a fit to the RPA's screening (on r2SCAN's bands) run on LuGeSe3 [P-31m] finished: reciprocal screening length = 1.23 Å⁻¹
r2SCAN+rVV10 run on I4/mmm SnF4(001) on F-43m InP(100) finished: shortest nearest-neighbour distance across the interface = 2.10 angstrom, interfacial dipole shift = 1.45 eV
r2SCAN run on Cd4SnSe5 [I4/mmm] finished: formation enthalpy = -0.6 eV/atom
r2SCAN+rVV10 run on BaGa2Se4 [I422], evaluated at temperature T = 300 K finished: cubic anharmonic force as a percentage of the harmonic force at classical thermal displacements = 19, 100 × τ_4ph⁻¹/τ_total⁻¹ for heat-carrying modes = 9, wave-like tunneling share of κL in percent = 3
r2SCAN with HSE06 band edges run on Li2SrGeS4 [I-42m], F at the S position (F_S), at the defect's most favorable μ limit finished: defect formation energy with EF halfway between the VBM and CBM = 1.51 eV
r2SCAN+U run on LiCrPO4 [P21/m] finished: volume per atom = 10 Å³/atom
r2SCAN run on ZnTe [F-43m], Al at the Zn position neighboring N at the Te position (Al_Zn–N_Te) finished: binding energy ((Al_Zn-N_Te)^{0} from Al_Zn^{1+} + N_Te^{1-}, positive means attraction) = 0.87 eV
r2SCAN run on Sm2Tc2O7 [Fd-3m] finished: √⟨u²⟩ per Cartesian component for Sm at 298 K = 0.077 angstrom, √⟨u²⟩ per Cartesian component for Tc at 298 K = 0.053 angstrom, √⟨u²⟩ per Cartesian component for O at 298 K = 0.075 angstrom